First-principles data

- Ag3Pt4 [R3]: DFT (PBEsol) unit cell volume (hexagonal axes) 327.1 Å³, number of atoms in the cell 21
- Al2Ge5O13 [P2/m]: r2SCAN+rVV10 unit-cell volume 752.8 Å³, number of formula units Z 4, volume per atom 9.410 Å³
- OsAg2O6 [P42/mnm]: DFT (PBEsol) unit-cell volume 214.2 Å³, number of formula units Z 2
- PtMo2Si2 [C2/m]: DFT (PBEsol) volume of the unit cell 287.2 Å³, number of atoms in the cell 20
- Cu6BrF2I3 [P31m]: DFT (PBEsol) volume of the conventional unit cell (12 atoms) 251.7 Å³
- CdGaFe6 [P4/mmm]: BEEF-vdW cell volume V (Z = 1) 105.5 Å³
- CdSnMg2Te4 [C2/m]: DFT-LDA volume of the unit cell (16 atoms) 433.3 Å³
- Ni4FeCu [Pmmm]: DFT (PBEsol) conventional cell volume (6 atoms) 63.95 Å³